crystal; symmetry; case; theory; remark; result; experiment
C13H9NSe; P212121; at 1 GPa; HISS; -; computed smallest direct gap 3.376 eV; -
CsCdAsSe3; P2_1/c; -; r²SCAN+rVV10; -; "mean net atomic charge of Cs from Bader analysis 0.82 e; mean net atomic charge of Cd from Bader analysis 0.76 e; mean net atomic charge of As from Bader analysis 0.48 e; mean net atomic charge of Se from Bader analysis -0.69 e"; -
lanthanum tin oxide (La3SnO); Pm-3m; -; DFT (r2SCAN); -; average volume per atom 25.9 A^3/atom; -
sodium titanium selenide (Na2TiSe3); C2/m; -; DFT (r2SCAN); -; conduction-band effective mass 2.60 mₑ; -
Eu2BN2I; R-3m; -; DFT (r2SCAN); -; "energy above hull (E_hull) 12 meV atom⁻¹; cohesive energy (E_coh) 5.03 eV per atom; volumetric mass density 5.83 g/cc; formation energy per atom including spin-orbit coupling -1.458 eV per atom"; Eu2BN2I (monoclinic): density = 5.57 g/cm³ (X-ray density from lattice parameters)
K2AgPbBr6; P21/c; -; r²SCAN+rVV10; -; "first-neighbor distance r(Ag–Br) 2.72 Å; first-neighbor distance r(Pb–Br) 2.88 Å; first-neighbor distance r(K–Br) 3.29 Å"; -
erbium cobalt bromide (Er3CoBr3); I4_132; treated as non-magnetic; r²SCAN+rVV10; 4f levels left out; computed Eg 0.00 eV; -
low-cristobalite gallium phosphate; -; -; DFT (r2SCAN); -; "single-axis rms displacement u_rms (Ga, 298 K) 0.096 Å; single-axis rms displacement u_rms (P, 298 K) 0.092 Å; single-axis rms displacement u_rms (O, 298 K) 0.126 Å"; -
SrSbS2F; P-1; -; r²SCAN+rVV10 shifted to the HSE06 gap; -; "long-wavelength limit of the optical refractive index n∞ 2.50; high-frequency dielectric constant ε∞ 6.26; n(589 nm) 2.87; zero-frequency electronic birefringence Δn(0) 0.382; birefringence at 589 nm 0.720; energy at which direct absorption first reaches 1 per micrometre 2.32 eV"; -
intermetallic In5Pb; Cmmm; -; DFT (r2SCAN); -; bulk modulus B 42 GPa; -
Sr2TiO(PO4)2; Cc; interstitial O, in the growth that favours it most; r²SCAN with HSE06 band edges; -; "energy of formation for net charge +2 with the electron chemical potential at the VBM 0.35 eV; energy of formation for net charge +1 with the electron chemical potential at the VBM 1.25 eV; energy of formation for net charge 0 with the electron chemical potential at the VBM 2.86 eV; energy of formation for net charge -1 with the electron chemical potential at the VBM 6.31 eV; energy of formation for net charge -2 with the electron chemical potential at the VBM 8.66 eV"; -
nickel palladium selenide (NiPd6Se4); P2_1; -; DFT (r2SCAN); -; bulk modulus B 110 GPa; -
SnV2WO8; Cmmm; -; r²SCAN+U shifted to the HSE06 gap; -; "computed absorption edge offset above Eg 0.54 eV; energy at which direct absorption first reaches 10 per micrometre 2.05 eV; direct optical absorption coefficient α at λ = 589 nm 11 per μm; ideal solar cell efficiency for a 0.5 μm thick absorber with direct absorption only 21.4 %"; -
sodium copper oxide (Na3Cu3O4); C2/m; -; r²SCAN+U; -; bulk modulus B 73 GPa; -
intermetallic Y3ScMg; C2/m; -; DFT (r2SCAN); -; "Y 4d partial density of states at the Fermi level per eV per Y atom 0.71; Sc 3d partial density of states at the Fermi level per eV per Sc atom 0.75"; -
ZrTi6Mo2; P-3m1; -; DFT (r2SCAN); -; "Drude plasma energy ħΩ_p 2.85 eV; square root of the mean-square Fermi velocity 2.21 ×10⁵ m/s; ρ0 × λ 14.6 ×10⁻¹⁶ Ω m²; lowest plasma frequency ωp 2.21 eV; largest intraband plasma frequency 3.12 eV; ρ0λ along the best axis 12.3 ×10⁻¹⁶ Ω m²"; -